r2SCAN predicts that BeBa₂Si₂O₇ in P4̄2₁m, #113 has a total spin moment of 0.00 μB per formula unit.
PBEsol gives NiFe₅ in P1̄, #2 (remark: doubtful: it relaxed to a cell whose proportions differ from the given one's by over 8%; another spin order may be lower) a magnetic moment per formula unit of 13.1 μB.